Computed values

MACE-MPA-0 (machine-learned potential) run on WNb2VO8 (#47) (remark: doubtful: it relaxed to a cell whose proportions differ from the given one's by over 8%) finished: cell volume = 145.4 Å³, number of atoms in the cell = 12
PET-MAD-S 1.6 (machine-learned potential) run on TaAl (#221) finished: cell volume (Z = 1) = 32.67 Å³, volume per atom = 16.34 Å³